Simulation summary

crystal; symmetry; method; result
Cu2MgI4; P-42m; r2SCAN+rVV10; "Vzz at the Cu nucleus -0.47 ×10²¹ V/m²; asymmetry parameter η of the Cu EFG tensor 0.25; Cu quadrupolar coupling magnitude 2.49 MHz; highest NQR transition frequency for Cu 1.26 MHz; Vzz at the Mg nucleus 0.008 ×10²¹ V/m²; asymmetry parameter η of the Mg EFG tensor 0.00"
Sr2NiScPO3; P4/nmm; r2SCAN; "Vzz at the Ni nucleus 0.95 ×10²¹ V/m²; asymmetry parameter η of the Ni EFG tensor 0.00; Ni quadrupolar coupling magnitude 3.73 MHz; highest NQR transition frequency for Ni 1.86 MHz; Vzz at the Sc nucleus 6.42 ×10²¹ V/m²; asymmetry parameter η of the Sc EFG tensor 0.00"